Simulation summary

According to r2SCAN+rVV10, MnH2C6O4S [C2/c] has a bulk elastic modulus of 24 GPa.